DFT-HSE06 gives tetragonal AlGaAs2 (112) [zincblende (110)] grown on tetragonal CdSiAs2 (110), coincidence cell 3 (remark: not checked against measurements) a valence band offset of AlGaAs2 with respect to CdSiAs2 of -0.09 eV and a conduction band offset of AlGaAs2 with respect to CdSiAs2 of 0.22 eV.
r2SCAN+rVV10 with HSE06 band edges predicts that trigonal SnSe2 (0001) grown on tetragonal Sr2ZnN2 (001) has a valence band offset of SnSe2 with respect to Sr2ZnN2 of -0.657 eV and a conduction band offset of SnSe2 with respect to Sr2ZnN2 of -1.01 eV.
r2SCAN+rVV10 with HSE06 band edges gives NaCl-type KH (100) grown on tetragonal BaO2 (001) a valence band offset of KH with respect to BaO2 of 0.305 eV and a conduction band offset of KH with respect to BaO2 of 0.955 eV.
r2SCAN+rVV10 with HSE06 band edges gives tetragonal SrO2 (001) grown on orthorhombic Sc2S3 (001) a valence band offset of SrO2 with respect to Sc2S3 of -1.61 eV and a conduction band offset of SrO2 with respect to Sc2S3 of 1.17 eV.
r2SCAN+rVV10 with HSE06 band edges gives P-62m SrP(10-10) on Pmc21 ScAlN2(010) [wurtzite (10-10)] a valence band offset of SrP with respect to ScAlN2 of 1.51 eV and a conduction band offset of SrP with respect to ScAlN2 of -1.57 eV.
r2SCAN+rVV10 with HSE06 band edges gives Fm-3m CrN(100) on P42/mnm NiF2(101) a valence band offset of CrN with respect to NiF2 of 3.12 eV and a conduction band offset of CrN with respect to NiF2 of -1.25 eV.
r2SCAN+rVV10 with HSE06 band edges gives P-3m1 MgCl2(0001) on Pmn21 AgCu2PS4(010) a valence band offset of MgCl2 with respect to AgCu2PS4 of -3.04 eV and a conduction band offset of MgCl2 with respect to AgCu2PS4 of 1.47 eV.
r2SCAN+rVV10 with HSE06 band edges gives monoclinic HfO2 (10-1) grown on cubic YN (100) a valence band offset of HfO2 with respect to YN of -2.38 eV and a conduction band offset of HfO2 with respect to YN of 2.22 eV.
r2SCAN+rVV10 with HSE06 band edges predicts that monoclinic Lu2WO6 (101) grown on tetragonal Ba2OTe (001) has a valence band offset of Lu2WO6 with respect to Ba2OTe of -2.91 eV and a conduction band offset of Lu2WO6 with respect to Ba2OTe of -0.583 eV.
DFT-HSE06 predicts that I-42d MgSiAs2(100) on I-42d MgGeP2(100), fit 2 (remark: not checked against measurements) has a valence band offset of MgSiAs2 with respect to MgGeP2 of 0.32 eV and a conduction band offset of MgSiAs2 with respect to MgGeP2 of -0.01 eV.
r2SCAN+rVV10 with HSE06 band edges predicts that hexagonal WS2 (0001) grown on rhombohedral AlF3 (0001) has a valence band offset of WS2 with respect to AlF3 of 8.96 eV and a conduction band offset of WS2 with respect to AlF3 of -0.28 eV.
r2SCAN+rVV10 with HSE06 band edges predicts that F-43m YNiSb(110) on F-43m ZnTe(110) has a valence band offset of YNiSb with respect to ZnTe of 1.32 eV and a conduction band offset of YNiSb with respect to ZnTe of -0.312 eV.
r2SCAN+rVV10 with HSE06 band edges predicts that P-3m1 HfS2(0001) on R3m KNO3(11-20) has a valence band offset of HfS2 with respect to KNO3 of 0.786 eV and a conduction band offset of HfS2 with respect to KNO3 of -2.42 eV.
r2SCAN+rVV10 with HSE06 band edges gives Cmc21 Si2N2O(110) on P-3m1 TiS2(0001) a valence band offset of Si2N2O with respect to TiS2 of -1.48 eV and a conduction band offset of Si2N2O with respect to TiS2 of 4.56 eV.
r2SCAN+rVV10 with HSE06 band edges gives P2/c NiWO4(120) on P63/mmc BaNiO3(10-10) a valence band offset of NiWO4 with respect to BaNiO3 of 0.147 eV and a conduction band offset of NiWO4 with respect to BaNiO3 of 0.837 eV.
r2SCAN+rVV10 with HSE06 band edges gives P-3m1 Mg3Nb6O11(10-10) on I4/mcm BaTe2(101) a valence band offset of Mg3Nb6O11 with respect to BaTe2 of -0.68 eV and a conduction band offset of Mg3Nb6O11 with respect to BaTe2 of -0.57 eV.
r2SCAN+rVV10 with HSE06 band edges predicts that hexagonal InGaO3 (0001) grown on cubic Rb2Te (111) has a valence band offset of InGaO3 with respect to Rb2Te of -3.16 eV and a conduction band offset of InGaO3 with respect to Rb2Te of -2.39 eV.
r2SCAN+rVV10 with HSE06 band edges predicts that cubic antiperovskite Sr3BiN (110) grown on columbite-type CaNb2O6 (010) has a valence band offset of Sr3BiN with respect to CaNb2O6 of 4.81 eV and a conduction band offset of Sr3BiN with respect to CaNb2O6 of 0.249 eV.
r2SCAN+rVV10 with HSE06 band edges gives F-43m CdTe(110) on Fm-3m ZrO2(111), fit 2 a valence band offset of CdTe with respect to ZrO2 of 2.66 eV and a conduction band offset of CdTe with respect to ZrO2 of -1.04 eV.